Calculated properties

## TiCr2TaC2 [P63/mmc]
PBEsol results
unit cell volume: 132.9 Å³
number of atoms in the cell: 12

## AgPdSbSn [P3m1]
PW91 results
unit cell volume: 90.42 Å³
number of atoms in the cell: 4

## ilmenite-type GeO3Zn [R-3]
r2SCAN+D3(BJ) results
unit cell volume (hexagonal axes): 296.0 Å³
number of atoms in the cell: 30

## EuCl2 [Pnma]
r2SCAN+rVV10 results
unit cell volume: 294.0 Å³
number of formula units Z: 4
volume per atom: 24.50 Å³

## InSb [Pmma]
r2SCAN+rVV10 results
unit cell volume: 142.7 Å³
number of atoms in the cell: 4

## H2N3Ti2 [R-3m]
r2SCAN+D4 results
unit cell volume (hexagonal axes, 21 atoms): 178.9 Å³

## Hg3Se4Zn [Amm2]
PBEsol results
unit cell volume: 436.0 Å³
number of formula units Z: 2

## Al3As3S2SeSi3 [P31m]
r2SCAN+rVV10 results
unit cell volume: 276.9 Å³
number of formula units Z: 1

## In2GaAs3 [Imm2]
LDA results
unit cell volume (Z = 2): 307.0 Å³

## AsBi2Ga2In2Sb [R3m]
PBEsol results
unit cell volume (hexagonal axes): 1522 Å³
number of atoms in the cell: 48
volume per atom: 31.71 Å³

## I4In2Sr [C2/m]
PBEsol results
unit cell volume (Z = 2): 575.1 Å³

## SrPbTi2O6 [Pmm2]
PBEsol results
unit cell volume: 121.2 Å³
number of formula units Z: 1

## CdHg3S4 [P-43m]
PBEsol results
unit cell volume: 203.9 Å³
number of formula units Z: 1
volume per atom: 25.49 Å³

## GeH4 [C2/c]
r2SCAN+rVV10 results
unit cell volume (Z = 4): 242.6 Å³

## At2BaCaH2O2 [Cm]
HSE06 results
unit cell volume: 415.0 Å³
number of atoms in the cell: 16

## KNi4Se3 [P4/mmm]
r2SCAN results
unit cell volume: 141.7 Å³
number of atoms in the cell: 8

## AlN3Sc2 [I-4m2]
MACE-MPA-0 (machine-learned potential) results
remark: doubtful: it relaxed to a cell whose proportions differ from the given one's by over 8%
unit cell volume: 156.8 Å³
number of formula units Z: 2
volume per atom: 13.06 Å³

## Ag2Cu5 [R-3m]
r2SCAN+D3(BJ)-ATM results
unit cell volume (hexagonal axes, 21 atoms): 276.4 Å³
volume per atom: 13.16 Å³

## KPSn [R3m]
HSE06+D3 results
unit cell volume (hexagonal axes): 252.4 Å³
number of atoms in the cell: 9
volume per atom: 28.04 Å³

## Al3CoTi2 [R-3m]
HSE06 results
unit cell volume (hexagonal axes, Z = 3): 260.5 Å³

## Ag2GeTe4Zn [I-4]
vdW-DF-cx results
unit cell volume (16 atoms): 483.6 Å³
volume per atom: 30.22 Å³

## N2TaTi [P321]
r2SCAN results
unit cell volume (Z = 3): 131.0 Å³

## AtCu16Ga15S15Se16Zn [P1]
r2SCANh results
unit cell volume (64 atoms): 1311 Å³

## O4TiZr [P-4m2]
PBE+U results
unit cell volume: 65.44 Å³
number of atoms in the cell: 6
volume per atom: 10.91 Å³